We ran r²SCAN+D4 on C₃PN₃ (R3m) and found that its cell volume V (hexagonal axes) is 315.0 Å³, its number of atoms in the cell is 21 and its volume per atom is 15.00 Å³.
When Y₂SnSe (Cmcm) is calculated with r²SCAN, the unit cell volume (Z = 4) is 414.4 Å³.
When Ti₂NbPd₈ (C2/m) is calculated with MACE-MPA-0 (machine-learned potential), the conventional cell volume (22 atoms) is 343.3 Å³.
We ran r²SCAN on Li₂ScAl (Fm3̄m) and found that its volume of the unit cell (Z = 4) is 269.0 Å³.